formula, space group, theory, result
BaSrScBiO6, "R3, no. 146", DFT (PBEsol), volume of the unit cell (hexagonal axes) 425.8 Å³; number of atoms in the cell 30
NbW3S3Se4Te, "Cm, no. 8", r2SCAN+D3(BJ), unit cell volume 492.6 Å³; number of formula units Z 2